Ba2PtCu in R3m
functional: DFT (LDA)
conventional cell volume (hexagonal axes, Z = 3): 399.9 Å³

orthorhombic Ba$_3$Dy$_2$P$_4$S$_{16}$ in Pbcn, no. 60
functional: vdW-DF3-opt2
conventional cell volume (100 atoms): 2432 Å³

cubic TiPdCoGa in F$\bar{4}$3m, no. 216
functional: HSE12s
conventional cell volume (Z = 4): 225.8 Å³
volume per atom: 14.11 Å³

monoclinic Mg(IO$_3$)$_2$ (magnesium iodate) in P2$_1$, no. 4
functional: DFT-r2SCAN
conventional cell volume: 267.1 Å³
number of formula units Z: 2

RbCrO2 in R-3m
functional: DFT-r2SCAN
conventional cell volume (hexagonal axes): 155.9 Å³
number of formula units Z: 3

Cs2KLaF6 in Fm-3m
functional: DFT-PBEsol
conventional cell volume: 900.6 Å³
number of formula units Z: 4

cubic MgZnTl$_2$F$_6$ in Fm$\bar{3}$m, no. 225
functional: vdW-DF3-opt1
conventional cell volume: 548.6 Å³
number of formula units Z: 4

LaZn2GaAs in P4/nmm
functional: PET-OMat-S (machine-learned potential)
conventional cell volume: 205.6 Å³
number of formula units Z: 2

tetragonal Na$_2$SrGeS$_4$ in I$\bar{4}$2m, no. 121
functional: DFT-r2SCAN
conventional cell volume: 385.0 Å³
number of atoms in the cell: 16
volume per atom: 24.06 Å³

triclinic Ag$_4$SnSe$_5$ in P1, no. 1
functional: r²SCANh
conventional cell volume (Z = 1): 272.6 Å³

monoclinic Cr$_2$Rh$_5$ in C2/c, no. 15
functional: MACE-MPA-0 (machine-learned potential)
conventional cell volume (Z = 4): 377.9 Å³

rhombohedral SnBiSbTe$_4$ in R3m, no. 160
functional: rev-vdW-DF2
conventional cell volume (hexagonal axes, 21 atoms): 700.0 Å³
volume per atom: 33.33 Å³

orthorhombic CuAgZnBr$_4$ in P222, no. 16
functional: BLYP
conventional cell volume (Z = 1): 209.8 Å³

orthorhombic GeSnO$_4$ in Cmmm, no. 65
functional: LDA+U
conventional cell volume: 129.3 Å³
number of formula units Z: 2

tetragonal TiNb$_3$ in P4/nmm, no. 129
functional: DFT-r2SCAN
conventional cell volume (8 atoms): 142.3 Å³

rhombohedral GaAl$_3$O$_6$ in R3, no. 146
functional: DFT (LDA)
conventional cell volume (hexagonal axes): 261.9 Å³
number of formula units Z: 3

rhombohedral In$_3$AlTe$_6$ in R3, no. 146
functional: DFT-PBEsol
conventional cell volume (hexagonal axes): 913.7 Å³
number of formula units Z: 3

rhombohedral LiSr$_3$RuO$_6$ in R$\bar{3}$c, no. 167
functional: DFT-r2SCAN
conventional cell volume (hexagonal axes): 893.0 Å³
number of atoms in the cell: 66
volume per atom: 13.53 Å³

monoclinic LaTlInBiSe$_4$ in P2/m, no. 10
functional: DFT-HSE06
conventional cell volume: 248.7 Å³
number of atoms in the cell: 8

tetragonal Li2USe2 in No. 139
functional: DFT-PBE
conventional cell volume (10 atoms): 188.8 Å³
volume per atom: 18.88 Å³

titanium dioxide-II in Pbcn, no. 60
functional: Buckingham (force field)
conventional cell volume (Z = 4): 120.1 Å³

trigonal Hf$_4$VC$_3$As$_2$ in P$\bar{3}$m1, no. 164
functional: DFT-PBEsol
conventional cell volume (10 atoms): 140.2 Å³

tetragonal Zn$_6$SnSe$_7$ in I4/mmm, no. 139
functional: PET-OMat-S (machine-learned potential)
conventional cell volume (28 atoms): 578.9 Å³
volume per atom: 20.67 Å³

roquesite (copper indium sulfide)
functional: DFT-PBE
conventional cell volume: 349.6 Å³
number of atoms in the cell: 16